Computed values

We ran r²SCAN on orthorhombic CaIn$_2$Pt (space group Cmcm) and found that its highest mode slope is 5.5 cm-1/GPa, its highest mode Gruneisen parameter is 2.11, its least Gruneisen parameter of modes from 50 cm-1 is 1.3 and its bulk modulus is 75 GPa.
When orthorhombic AgSe$_2$ (space group Pnnm) is calculated with r²SCAN, the highest mode slope is 2.6 cm-1/GPa, the highest mode Gruneisen parameter is 0.51, the least Gruneisen parameter of modes from 50 cm-1 is 0.34 and the bulk modulus is 56 GPa.